DFT results

According to r²SCAN+rVV10, the mercury platinum selenide HgPtSe3 (C2/m, no. 12) has a volume of the conventional unit cell of 465.4 Å³, a number of formula units Z of 4 and a volume per atom of 23.27 Å³.
At the r²SCAN+rVV10 level, Mg2PdGa3 (Pmm2) shows a volume of the conventional unit cell (Z = 1) of 102.8 Å³ and a volume per atom of 17.14 Å³.
At the optPBE-vdW level, CSe2 (P4_2/mnm, no. 136) shows a volume of the conventional unit cell (Z = 2) of 196.8 Å³.
At the PET-OMat-S (machine-learned potential) level, the platinum germanide Pt3Ge (Imma, no. 74) shows a volume of the conventional unit cell of 250.7 Å³, a number of atoms in the cell of 16 and a volume per atom of 15.67 Å³.
According to PET-OMat-S+D3(BJ) (machine-learned potential), K2PbSeTe (P21/m) has a volume of the conventional unit cell (10 atoms) of 399.7 Å³.
At the SevenNet-l3i5 (machine-learned potential) level, the Rh-Ni compound Rh2Ni3 (Immm, no. 71) shows a volume of the conventional unit cell (Z = 2) of 124.1 Å³.
According to LDA, the potassium zinc zirconium oxide K2ZnZrO4 (F-43m, no. 216) has a volume of the conventional unit cell of 673.9 Å³ and a number of atoms in the cell of 32.
According to MACE-MPA-0 (machine-learned potential), Mg2Cu3Si (P63/mmc) has a volume of the conventional unit cell of 174.0 Å³ and a number of formula units Z of 2.